Simulation summary

Cs$_{2}$Ni(NO$_{3}$)$_{4}$ [P$\bar{1}$, #2] was studied in r2SCAN+U (remark: the magnetic order is undecided), where its net magnetic moment equals 2.00 μB per formula unit.